Calculated properties

Calculations on Ba2 In1 Rh4 Sb3 [P-4m2, No. 115] with r2SCAN yield a principal component of the electric field gradient at the barium site of -2.24 ×10²¹ V/m², a Ba quadrupolar asymmetry parameter ηQ of 0.66, a Ba quadrupolar coupling constant CQ (absolute value) of 12.8 MHz, a highest ν_NQR(Ba) of 6.85 MHz, a principal component of the electric field gradient at the indium site of 2.03 ×10²¹ V/m² and an In quadrupolar asymmetry parameter ηQ of 0.00. Calculations on sodium tetrahydroborate [P4_2/nmc, No. 137] with r2SCAN yield a principal component of the electric field gradient at the sodium site of -0.41 ×10²¹ V/m², a Na quadrupolar asymmetry parameter ηQ of 0.00, a Na quadrupolar coupling constant CQ (absolute value) of 1.02 MHz, a highest ν_NQR(Na) of 0.512 MHz, a principal component of the electric field gradient at the boron site of 0.006 ×10²¹ V/m² and a B quadrupolar asymmetry parameter ηQ of 0.00. Calculations on SrIn6Sn2 [P4/mmm] with r2SCAN yield a principal component of the electric field gradient at the strontium site of 3.66 ×10²¹ V/m², a Sr quadrupolar asymmetry parameter ηQ of 0.00, a Sr quadrupolar coupling constant CQ (absolute value) of 27.0 MHz, a highest ν_NQR(Sr) of 4.50 MHz, a principal component of the electric field gradient at the tin site of 11.1 ×10²¹ V/m² and a Sn quadrupolar asymmetry parameter ηQ of 0.00. With r2SCAN, we obtain for Pt2 Rh2 Ru1 [Immm, No. 71] a principal component of the electric field gradient at the ruthenium site of -1.14 ×10²¹ V/m², a Ru quadrupolar coupling constant CQ (absolute value) of 12.6 MHz and a highest ν_NQR(Ru) of 3.75 MHz. Calculations on Ag3 In1 Sn4 Sr2 [P-4m2, No. 115] with r2SCAN yield a principal component of the electric field gradient at the strontium site of 2.39 ×10²¹ V/m², a Sr quadrupolar asymmetry parameter ηQ of 0.48, a Sr quadrupolar coupling constant CQ (absolute value) of 17.6 MHz, a highest ν_NQR(Sr) of 2.88 MHz, a principal component of the electric field gradient at the indium site of -5.69 ×10²¹ V/m² and an In quadrupolar asymmetry parameter ηQ of 0.00. With r2SCAN, we obtain for Ca1 K2 O6 Pu1 [Fm-3m, No. 225] a principal component of the electric field gradient at the potassium site of 0.00 ×10²¹ V/m², a principal component of the electric field gradient at the calcium site of 0.00 ×10²¹ V/m², a principal component of the electric field gradient at the plutonium site of 0.00 ×10²¹ V/m², a principal component of the electric field gradient at the oxygen site of 4.99 ×10²¹ V/m², an O quadrupolar asymmetry parameter ηQ of 0.00 and an O quadrupolar coupling constant CQ (absolute value) of 3.09 MHz. Calculations on Cu1 Ir1 Pd1 S4 [Imma, No. 74] with r2SCAN yield a principal component of the electric field gradient at the copper site of -0.90 ×10²¹ V/m², a Cu quadrupolar asymmetry parameter ηQ of 0.74, a Cu quadrupolar coupling constant CQ (absolute value) of 4.80 MHz and a highest ν_NQR(Cu) of 2.61 MHz. Calculations on Ba2 O3 Zn1 [C2/c, No. 15] with r2SCAN yield a principal component of the electric field gradient at the zinc site of -2.93 ×10²¹ V/m², a Zn quadrupolar asymmetry parameter ηQ of 0.97, a Zn quadrupolar coupling constant CQ (absolute value) of 8.65 MHz and a highest ν_NQR(Zn) of 2.30 MHz. With r2SCAN, we obtain for Ir1 La1 P2 Ru1 [I-4m2, No. 119] a principal component of the electric field gradient at the phosphorus site of 1.86 ×10²¹ V/m² and a P quadrupolar asymmetry parameter ηQ of 0.59. Calculations on Al1 Ga6 Mg3 [Immm, No. 71] with r2SCAN yield a principal component of the electric field gradient at the aluminum site of -0.81 ×10²¹ V/m², an Al quadrupolar asymmetry parameter ηQ of 0.43, an Al quadrupolar coupling constant CQ (absolute value) of 2.86 MHz and a highest ν_NQR(Al) of 0.830 MHz. With r2SCAN, we obtain for Cd2 Hf1 O6 Pb1 [R3, No. 146] a principal component of the electric field gradient at the lead site of 4.04 ×10²¹ V/m², a Pb quadrupolar asymmetry parameter ηQ of 0.00, a principal component of the electric field gradient at the hafnium site of 3.38 ×10²¹ V/m², a Hf quadrupolar asymmetry parameter ηQ of 0.00, a Hf quadrupolar coupling constant CQ (absolute value) of 275 MHz and a highest ν_NQR(Hf) of 59.0 MHz. With r2SCAN, we obtain for Nb6 Sn1 Ti2 [C2/m, No. 12] a principal component of the electric field gradient at the titanium site of -3.52 ×10²¹ V/m², a Ti quadrupolar asymmetry parameter ηQ of 0.44, a Ti quadrupolar coupling constant CQ (absolute value) of 21.0 MHz, a highest ν_NQR(Ti) of 4.41 MHz, a principal component of the electric field gradient at the tin site of 2.71 ×10²¹ V/m² and a Sn quadrupolar asymmetry parameter ηQ of 0.54. With r2SCAN+rVV10, we obtain for La8 P1 S3 Se4 [R-3m, No. 166] a principal component of the electric field gradient at the phosphorus site of 0.15 ×10²¹ V/m², a P quadrupolar asymmetry parameter ηQ of 0.00, a principal component of the electric field gradient at the sulfur site of -0.38 ×10²¹ V/m², a S quadrupolar asymmetry parameter ηQ of 0.46, a S quadrupolar coupling constant CQ (absolute value) of 0.632 MHz and a highest ν_NQR(S) of 0.327 MHz. Calculations on N1 S1 Y2 [R-3m, No. 166] with r2SCAN yield a principal component of the electric field gradient at the sulfur site of 1.93 ×10²¹ V/m², a S quadrupolar asymmetry parameter ηQ of 0.00, a S quadrupolar coupling constant CQ (absolute value) of 3.23 MHz and a highest ν_NQR(S) of 1.62 MHz. With r2SCAN+rVV10, we obtain for C14H11CdClN4S [P-1] a principal component of the electric field gradient at the cadmium site of 6.09 ×10²¹ V/m², a Cd quadrupolar asymmetry parameter ηQ of 0.61, a principal component of the electric field gradient at the sulfur site of 21.3 ×10²¹ V/m², a S quadrupolar asymmetry parameter ηQ of 0.19, a S quadrupolar coupling constant CQ (absolute value) of 35.8 MHz and a highest ν_NQR(S) of 18.0 MHz. With r2SCAN, we obtain for Hg1 K2 O6 Se2 [R-3m, No. 166] a principal component of the electric field gradient at the oxygen site of 12.8 ×10²¹ V/m², an O quadrupolar asymmetry parameter ηQ of 0.28, an O quadrupolar coupling constant CQ (absolute value) of 7.92 MHz and a highest ν_NQR(O) of 2.34 MHz. With r2SCAN, we obtain for AcCrO4Cl [C2/m] a principal component of the electric field gradient at the chromium site of 3.11 ×10²¹ V/m², a Cr quadrupolar asymmetry parameter ηQ of 0.25, a Cr quadrupolar coupling constant CQ (absolute value) of 11.3 MHz, a highest ν_NQR(Cr) of 5.70 MHz, a principal component of the electric field gradient at the actinium site of -2.58 ×10²¹ V/m² and an Ac quadrupolar asymmetry parameter ηQ of 0.23. With r2SCAN+rVV10, we obtain for Cl1 Ge1 Te1 [P-1, No. 2] a principal component of the electric field gradient at the germanium site of -5.96 ×10²¹ V/m², a Ge quadrupolar asymmetry parameter ηQ of 0.69, a Ge quadrupolar coupling constant CQ (absolute value) of 28.3 MHz, a highest ν_NQR(Ge) of 4.52 MHz, a principal component of the electric field gradient at the tellurium site of 53.9 ×10²¹ V/m² and a Te quadrupolar asymmetry parameter ηQ of 0.08. With r2SCAN, we obtain for YRu2RhGa4 [R-3m] a principal component of the electric field gradient at the yttrium site of -1.24 ×10²¹ V/m², an Y quadrupolar asymmetry parameter ηQ of 0.00, a principal component of the electric field gradient at the rhodium site of -1.99 ×10²¹ V/m² and a Rh quadrupolar asymmetry parameter ηQ of 0.00. With r2SCAN, we obtain for Cu1 Eu1 S2 Se1 Y1 [Cmcm, No. 63] a principal component of the electric field gradient at the copper site of 1.96 ×10²¹ V/m², a Cu quadrupolar asymmetry parameter ηQ of 0.62, a Cu quadrupolar coupling constant CQ (absolute value) of 10.4 MHz, a highest ν_NQR(Cu) of 5.53 MHz, a principal component of the electric field gradient at the selenium site of -7.54 ×10²¹ V/m² and a Se quadrupolar asymmetry parameter ηQ of 0.45. With r2SCAN, we obtain for Nd2(CO3)3 [I213] a principal component of the electric field gradient at the carbon site of 2.96 ×10²¹ V/m² and a C quadrupolar asymmetry parameter ηQ of 0.09. With r2SCAN+rVV10, we obtain for Ba8SrAu6 [R-3] a principal component of the electric field gradient at the strontium site of -1.29 ×10²¹ V/m², a Sr quadrupolar asymmetry parameter ηQ of 0.00, a Sr quadrupolar coupling constant CQ (absolute value) of 9.53 MHz and a highest ν_NQR(Sr) of 1.59 MHz. With r2SCAN+rVV10, we obtain for Cs2 Pa1 Pu2 Se6 [C2/m, No. 12] a principal component of the electric field gradient at the cesium site of -10.4 ×10²¹ V/m², a Cs quadrupolar asymmetry parameter ηQ of 0.07, a Cs quadrupolar coupling constant CQ (absolute value) of 0.867 MHz and a highest ν_NQR(Cs) of 0.186 MHz. Calculations on Cu1 Mn1 Te2 [P-4m2, No. 115] with r2SCAN+rVV10 yield a principal component of the electric field gradient at the copper site of -0.24 ×10²¹ V/m², a Cu quadrupolar asymmetry parameter ηQ of 0.00, a Cu quadrupolar coupling constant CQ (absolute value) of 1.27 MHz, a highest ν_NQR(Cu) of 0.636 MHz, a principal component of the electric field gradient at the manganese site of -0.57 ×10²¹ V/m² and a Mn quadrupolar asymmetry parameter ηQ of 0.00. With r2SCAN, we obtain for Al3 Sb3 Ti10 [P-62m, No. 189] a principal component of the electric field gradient at the aluminum site of 2.25 ×10²¹ V/m², an Al quadrupolar asymmetry parameter ηQ of 0.81, an Al quadrupolar coupling constant CQ (absolute value) of 7.98 MHz, a highest ν_NQR(Al) of 2.18 MHz, a principal component of the electric field gradient at the antimony site of -11.4 ×10²¹ V/m² and a Sb quadrupolar asymmetry parameter ηQ of 0.90. With r2SCAN, we obtain for Ba3 N6 Re2 Sr1 [P-3m1, No. 164] a principal component of the electric field gradient at the strontium site of -9.26 ×10²¹ V/m², a Sr quadrupolar asymmetry parameter ηQ of 0.00, a Sr quadrupolar coupling constant CQ (absolute value) of 68.3 MHz, a highest ν_NQR(Sr) of 11.4 MHz, a principal component of the electric field gradient at the rhenium site of 67.9 ×10²¹ V/m² and a Re quadrupolar asymmetry parameter ηQ of 0.00. Calculations on Cu1 Rh5 Sc6 [Immm, No. 71] with r2SCAN yield a principal component of the electric field gradient at the copper site of 0.52 ×10²¹ V/m², a Cu quadrupolar asymmetry parameter ηQ of 0.31, a Cu quadrupolar coupling constant CQ (absolute value) of 2.74 MHz and a highest ν_NQR(Cu) of 1.39 MHz. Calculations on C6H9Br2IN2 [P-1, No. 2] with r2SCAN+rVV10 yield a principal component of the electric field gradient at the iodine site of 163 ×10²¹ V/m², an I quadrupolar asymmetry parameter ηQ of 0.02, an I quadrupolar coupling constant CQ (absolute value) of 2710 MHz and a highest ν_NQR(I) of 813 MHz. Calculations on Ag2 Ca1 Se4 Si1 [I222, No. 23] with r2SCAN+rVV10 yield a principal component of the electric field gradient at the silicon site of 0.53 ×10²¹ V/m², a Si quadrupolar asymmetry parameter ηQ of 0.20, a principal component of the electric field gradient at the selenium site of 22.8 ×10²¹ V/m² and a Se quadrupolar asymmetry parameter ηQ of 0.59. Calculations on Fe1 Pt6 Sc1 [P4/mmm, No. 123] with r2SCAN yield a principal component of the electric field gradient at the scandium site of 0.00 ×10²¹ V/m², a principal component of the electric field gradient at the iron site of 0.30 ×10²¹ V/m² and a Fe quadrupolar asymmetry parameter ηQ of 0.00. With r2SCAN+rVV10, we obtain for Fe2 K1 P2 Rb1 [P4mm, No. 99] a principal component of the electric field gradient at the rubidium site of -4.25 ×10²¹ V/m², a Rb quadrupolar asymmetry parameter ηQ of 0.07, a Rb quadrupolar coupling constant CQ (absolute value) of 13.7 MHz, a highest ν_NQR(Rb) of 6.86 MHz, a principal component of the electric field gradient at the potassium site of -1.02 ×10²¹ V/m² and a K quadrupolar asymmetry parameter ηQ of 0.09. Calculations on Ir1 Se4 V1 [Cm, No. 8] with r2SCAN+rVV10 yield a principal component of the electric field gradient at the vanadium site of -6.27 ×10²¹ V/m², a V quadrupolar asymmetry parameter ηQ of 0.53, a V quadrupolar coupling constant CQ (absolute value) of 7.88 MHz and a highest ν_NQR(V) of 1.64 MHz.